Calculated properties

[r2SCAN meta-GGA] zirconium titanium carbide (ZrTi3C2) (P-3m1): unit cell volume = 172.4 Å³, number of atoms in the cell = 12
[r2SCAN meta-GGA] Zr6SiAs2 (P-62m): unit cell volume (Z = 1) = 178.7 Å³
[r2SCAN meta-GGA] molybdenum gallium germanide (MoGaGe) (Pnma): unit cell volume (Z = 4) = 190.9 Å³
[PET-MAD-S 1.6 (machine-learned potential)] Sr3PbF8 (Cmmm): unit cell volume (24 atoms) = 395.8 Å³, volume per atom = 16.49 Å³
[r²SCAN+rVV10] NaPF6 (R-3): unit cell volume (hexagonal axes) = 2173 Å³, number of formula units Z = 18, volume per atom = 15.09 Å³
[HISS] Cu9AuSn2 intermetallic (P4/mmm): unit cell volume (Z = 1) = 168.4 Å³
[r²SCAN+rVV10] novgorodovaite (Ca2(C2O4)Cl2·2H2O): unit cell volume = 368.3 Å³, number of formula units Z = 2, volume per atom = 11.51 Å³
[rVV10] MoTlOCl4 (C2): unit cell volume = 335.2 Å³, number of atoms in the cell = 14
[DFT (PBE)] lithium gallium phosphide (Li3GaP2) (Ibam): unit cell volume = 403.9 Å³, number of atoms in the cell = 24, volume per atom = 16.83 Å³
[PET-OMat-S (machine-learned potential)] zirconium sulfide (ZrS) (P6_3mc): unit cell volume (Z = 2) = 86.90 Å³
[DFT (PBEsol)] Nb2Ta2TiHfC6 (P3m1): unit cell volume (12 atoms) = 132.0 Å³, volume per atom = 11.00 Å³
[r2SCAN meta-GGA] Mn2RhCu intermetallic (I4/mmm): unit cell volume = 106.6 Å³, number of atoms in the cell = 8